{"formula": "Zn2Ga12Al5", "sg": "C2/m", "xc": "r²SCAN", "average Bader volume per Zn atom [Å3]": 15.7, "average Bader volume per Ga atom [Å3]": 19.2, "average Bader volume per Al atom [Å3]": 14.5}
{"formula": "triclinic InSr2NaI4Br2", "sg": "P1, No. 1", "xc": "PBEsol", "volume [Å³ per atom]": 41}
{"formula": "tetragonal Ni4RbAs3", "sg": "P4/mmm, No. 123", "xc": "r²SCAN", "R at λ = 450 nm [%]": 37, "R at λ = 550 nm [%]": 55, "R at λ = 633 nm [%]": 61, "R at λ = 650 nm [%]": 61}
{"formula": "La2RuRh3Si4", "sg": "P-4m2", "xc": "r²SCAN", "remark": "metallic, and in good metals electrons carry most of the heat", "Pugh's ductility index (B/G)": 1.52, "longitudinal acoustic velocity [km/s]": 5.78, "shear wave velocity [km/s]": 3.42, "average elastic wave velocity v_m [km/s]": 3.79, "Debye characteristic temperature [K]": 433, "glass limit of κ_lat [W/mK]": 1.0}